Crystal	Space group	Functional	Remark	Result
FeOF	P4₂/m, tetragonal	r2SCAN+U	-	conventional cell volume (12 atoms) 131.0 Å³
1T-PtSe₂	-	optB88-vdW	-	volume of the conventional unit cell 66.68 Å³; number of formula units Z 1
A-type Pr₂O₃	P3̄m1, trigonal	MACE-MPA-0 (machine-learned potential)	-	cell volume 80.26 Å³; number of atoms in the cell 5; volume per atom 16.05 Å³
trigonal MoTl₂O₄	-	DFT-r2SCAN	-	cell volume (14 atoms) 276.6 Å³
AlGaSc₂N₄	Cm, monoclinic	DFT-PBE	-	volume of the unit cell 166.9 Å³; number of formula units Z 2
Al₃Cu₂Pt	Fmm2, orthorhombic	PET-OMat-S (machine-learned potential)	-	unit cell volume (24 atoms) 345.2 Å³
W₂SrBaO₈	I4̄, tetragonal	PET-OMAD-S (machine-learned potential)	-	unit cell volume (24 atoms) 371.8 Å³; volume per atom 15.49 Å³
Al₂ZnSrS₅	C2/m, monoclinic	DFT-r2SCAN	-	volume of the conventional unit cell 862.9 Å³; number of atoms in the cell 36
HgCd₂S₂Se	P3m1, trigonal	DFT-PBEsol	-	cell volume (6 atoms) 157.1 Å³
TaW3	Cmcm	DFT-r2SCAN	-	unit cell volume (16 atoms) 261.2 Å³
C₁₅H₁₇ClN₂	P1̄, triclinic	r2SCAN+rVV10	-	cell volume V (Z = 2) 624.4 Å³
ZrRb₂Br₆	Fm3̄m, cubic	MS1	-	unit cell volume (36 atoms) 1316 Å³
CuAg₃S₂	I4₁/a, tetragonal	DFT-r2SCAN	-	unit cell volume (Z = 8) 922.6 Å³
Hf4RhCd	P4/mmm	DFT-r2SCAN	-	cell volume V (Z = 1) 120.9 Å³; volume per atom 20.16 Å³
NaOH	Pbcm, orthorhombic	r2SCAN+rVV10	-	cell volume (Z = 4) 111.6 Å³; volume per atom 9.300 Å³
NiKF₃	I4/mcm, tetragonal	vdW-DF-C09	not the ground state	unit-cell volume 255.0 Å³; number of atoms in the cell 20; volume per atom 12.75 Å³